Computed values

PBEsol + SOC gives La5BiTe4 (I4/mmm, no. 139) a plasma frequency of 4.1 eV, a root-mean-square Fermi velocity of 0.60 ×10⁶ m/s, a D(EF) including both spins of 0.59 per eV per atom, an electron-phonon coupling parameter λep of 0.32, a transport electron-phonon coupling constant of 0.39 and a phonon energy at which the cumulative transport electron-phonon coupling reaches half its total of 10 meV.
r2SCAN meta-GGA gives marcasite-type ruthenium dinitride a plasma frequency of 4.0 eV, a root-mean-square Fermi velocity of 0.41 ×10⁶ m/s, a D(EF) including both spins of 0.33 per eV per atom, an electron-phonon coupling parameter λep of 0.60, a transport electron-phonon coupling constant of 0.62 and a phonon energy at which the cumulative transport electron-phonon coupling reaches half its total of 31 meV.
r2SCAN meta-GGA gives In3S4 (Fd-3m, no. 227) a plasma frequency of 3.5 eV, a root-mean-square Fermi velocity of 0.60 ×10⁶ m/s, a D(EF) including both spins of 0.32 per eV per atom, an electron-phonon coupling parameter λep of 1.47, a transport electron-phonon coupling constant of 1.61 and a phonon energy at which the cumulative transport electron-phonon coupling reaches half its total of 7.7 meV.
PBEsol + SOC predicts that BaCuSn2 (Cmcm, no. 63) has a plasma frequency of 3.8 eV, a root-mean-square Fermi velocity of 0.60 ×10⁶ m/s, a D(EF) including both spins of 0.41 per eV per atom, an electron-phonon coupling parameter λep of 0.48, a transport electron-phonon coupling constant of 0.49 and a phonon energy at which the cumulative transport electron-phonon coupling reaches half its total of 8.5 meV.
GGA-PBEsol gives Co2CrGa (Fm-3m) an ωp for majority-spin electrons of 2.5 eV, a N(EF) for majority spin of 0.96 per eV per atom, an e–ph coupling parameter λ_maj of majority-spin electrons of 0.44, a majority-spin transport electron-phonon coupling constant of 0.59, a plasma frequency of the minority-spin carriers of 0.50 eV and a Fermi-level DOS of minority-spin electrons of 0.023 per eV per atom.